Mg2CoH5 (No. 107) / r2SCAN / electronic permittivity by r2SCAN 6.87